Simulation summary

K4SnBr6 (R-3c) by r2SCAN+rVV10 => mn* parallel to the (001) plane 5.9 m0, me* along c 1.9 m0